Computed values

Task: estimate the a learned potential, harmonic, at constant volume, on a structure that the potential relaxed and DFT didn't result for cesium hexafluoroantimonate (CsSbF6) (#156).
Answer: constant-volume heat capacity CV at 298 K (MLIP, harmonic approximation) 164.0 J/(mol K)

Q: What does a learned potential, harmonic, at constant volume, on a structure that the potential relaxed and DFT didn't give for ZnOH2I2 (#4)?
A: The constant-volume heat capacity CV at 298 K (MLIP, harmonic approximation) is 114.0 J/(mol K).

Task: estimate the a learned potential, harmonic, at constant volume, on a structure that the potential relaxed and DFT didn't result for Sn2K2O3 (#155).
Answer: constant-volume heat capacity CV at 298 K (MLIP, harmonic approximation) 153.3 J/(mol K)

Task: estimate the a learned potential, harmonic, at constant volume, on a structure that the potential relaxed and DFT didn't result for Bi2RuHf6 (#189) (element: Ru, at: L).
Answer: constant-volume heat capacity CV at 298 K (MLIP, harmonic approximation) 218.7 J/(mol K)

Q: What does a learned potential, harmonic, at constant volume, on a structure that the potential relaxed and DFT didn't give for Cd2BaP2 (#164)?
A: The constant-volume heat capacity CV at 298 K (MLIP, harmonic approximation) is 117.5 J/(mol K).

Task: estimate the a learned potential, harmonic, at constant volume, on a structure that the potential relaxed and DFT didn't result for LiCoAs (Pnma) (element: Li).
Answer: constant-volume heat capacity CV at 298 K (MLIP, harmonic approximation) 66.3 J/(mol K)

Q: What does a learned potential, harmonic, at constant volume, on a structure that the potential relaxed and DFT didn't give for ZrSeO3F2 (#62)?
A: The constant-volume heat capacity CV at 298 K (MLIP, harmonic approximation) is 133.0 J/(mol K).

Task: estimate the a learned potential, harmonic, at constant volume, on a structure that the potential relaxed and DFT didn't result for Al5Ni15Ce4 (#65).
Answer: constant-volume heat capacity CV at 298 K (MLIP, harmonic approximation) 554 J/(mol K)